Calculated properties

Within rev-vdW-DF2, Al2TeSe (P63mc) is found to have a unit cell volume of 226.6 Å³, a number of formula units Z of 2 and a volume per atom of 28.33 Å³.
Within r²SCAN, RbLiZnSe2 (I-4m2) is found to have a unit cell volume of 243.9 Å³ and a number of atoms in the cell of 10.
Within GFN1-xTB (tight binding), SnGe3Si6 (Imm2) is found to have a unit cell volume of 469.5 Å³ and a number of formula units Z of 2.
Within PBEsol, Ca3Ag3PAs2 (P-6) is found to have a unit cell volume of 180.9 Å³ and a number of formula units Z of 1.
V3Ag2 (Fmmm) was studied in r²SCAN, where its unit cell volume (20 atoms) equals 297.8 Å³.
AgTe (Pnma) was studied in PBE0, where its unit cell volume (32 atoms) equals 859.5 Å³.
Within PBEsol, zincblende CoN is found to have a unit cell volume (8 atoms) of 73.87 Å³ and a volume per atom of 9.234 Å³.
Within r²SCAN, Li2CdSnS4 (I-42m) is found to have a unit cell volume of 363.0 Å³ and a number of atoms in the cell of 16.
Within r²SCAN, CsAuO2 (Cmcm) is found to have a unit cell volume (16 atoms) of 395.0 Å³.
Within r2SCAN+rVV10, Cs3CoO2 (Pnma) is found to have a unit cell volume of 654.2 Å³ and a number of formula units Z of 4.
Sc2Te2Se (Immm) was studied in MS-PBEl, where its unit cell volume (Z = 2) equals 289.9 Å³ and its volume per atom equals 28.99 Å³.
BeHgS2 (I-42d) was studied in PBEsol, where its unit cell volume (16 atoms) equals 300.2 Å³.
Within r2SCAN+rVV10, C18H17ClFNOS (P21) is found to have a unit cell volume (80 atoms) of 803.2 Å³.
WAg (Cmmm) was studied in RPBE, where its unit cell volume equals 68.87 Å³, its number of formula units Z equals 2 and its volume per atom equals 17.22 Å³.
Within PET-MAD-S 1.6 (machine-learned potential), LaPdGe2Si (I4mm) is found to have a unit cell volume (10 atoms) of 193.4 Å³.
NaLi3Si4 (Cc) was studied in PBE, where its unit cell volume equals 542.7 Å³ and its number of formula units Z equals 4.
Hf2CuZn (Amm2) was studied in r²SCAN, where its unit cell volume (8 atoms) equals 140.0 Å³.
HfPo2 (P-3m1) was studied in r2SCAN+D4, where its unit cell volume (3 atoms) equals 101.5 Å³.
Within PBEsol, ordered HgTe0.5S0.5 (R-3m) is found to have a unit cell volume (hexagonal axes) of 285.0 Å³, a number of atoms in the cell of 12 and a volume per atom of 23.75 Å³.
B4PAsSb2 (Amm2) was studied in PBEsol, where its unit cell volume equals 241.7 Å³ and its number of atoms in the cell equals 16.
Within MACE-MPA-0+D3(BJ) (machine-learned potential), AgBGeSe4 (I-4) is found to have a unit cell volume (Z = 2) of 317.7 Å³ and a volume per atom of 22.70 Å³.
Fe3Sn (Pm-3m) was studied in r²SCAN, where its unit cell volume (4 atoms) equals 55.96 Å³ and its volume per atom equals 13.99 Å³.
Within PET-OMat-S (machine-learned potential), CsLiCdTe2 (I-4m2) is found to have a unit cell volume of 353.0 Å³ and a number of formula units Z of 2.
Within r²SCAN, BeZnHgSe3 (Cm) is found to have a unit cell volume (12 atoms) of 271.3 Å³ and a volume per atom of 22.61 Å³.
Sc2BiAlO6 (P-6m2) was studied in SevenNet-l3i5 (machine-learned potential), where its unit cell volume equals 131.3 Å³ and its number of formula units Z equals 1.
Within vdW-DF-cx, Cu2CN2 (I4/mmm) is found to have a unit cell volume of 121.4 Å³, a number of formula units Z of 2 and a volume per atom of 12.14 Å³.
Within HSEsol, Sr7Sc16TeSe32 (P-1) is found to have a unit cell volume of 1490 Å³ and a number of formula units Z of 1.
Pb3Sn2ZnS6 (P4mm) was studied in PBEsol, where its unit cell volume (Z = 1) equals 286.0 Å³ and its volume per atom equals 23.83 Å³.
Within CHGNet 0.3.0 (machine-learned potential), HgWO4 (C2/c) is found to have a unit cell volume (Z = 4) of 348.2 Å³.
antifluorite K2Se was studied in PBEsol, where its unit cell volume equals 442.2 Å³ and its number of atoms in the cell equals 12.
alpha-PdBi2 was studied in PBEsol, where its unit cell volume (Z = 4) equals 297.7 Å³.
Ga2Si2O7 (C2/c) was studied in r²SCAN, where its unit cell volume equals 486.2 Å³ and its number of atoms in the cell equals 44.